Calculated properties

Task: estimate the DFT-HSE06 result for BaCaOS (space group P63mc) (remark: without LO-TO splitting).
Answer: highest-frequency Γ mode without LO–TO splitting 550 cm-1